Computed values

HSE06+D3 predicts that greenockite (CdS) has a total magnetic moment of 0.00 μB/formula unit.

r2SCAN+rVV10 gives B8 MgTe a total magnetic moment of 0.00 μB/formula unit.

r2SCAN predicts that hexagonal Mg2TiTaWN5 (P63mc, hexagonal) has a total magnetic moment of 0.00 μB/formula unit.

r2SCAN+rVV10 predicts that hexagonal PaO2Cl (P63/mmc, hexagonal) has a total magnetic moment of 0.00 μB/formula unit.

HSE06 predicts that stannite Cu2CdGeTe4 has a total magnetic moment of 0.00 μB/formula unit.

r2SCAN predicts that NaCaTi2W2FeCo3As6 (Pm) has a total magnetic moment of 0.00 μB/formula unit.

HSE06 gives tetragonal Rh2CoAl3 (P4/mmm, tetragonal) a total magnetic moment of 0.86 μB/formula unit.

r2SCAN predicts that rhombohedral MnAlCr2Se6 (R3, rhombohedral) has a total magnetic moment of 10.0 μB/formula unit.

r2SCAN gives Pt2Fe7 (P-31m) (remark: another spin order may be lower) a total magnetic moment of 21.07 μB/formula unit.

r2SCAN+rVV10 predicts that monoclinic Tl2AgSbSe4 (C2/c, monoclinic) has a total magnetic moment of 0.00 μB/formula unit.

BLYP gives tetragonal TlCuMnN2 (P-4m2, tetragonal) (remark: another spin order may be lower) a total magnetic moment of 2.68 μB/formula unit.

HSE06+D3 gives ilmenite-type TlSbO3 a total magnetic moment of 0.00 μB/formula unit.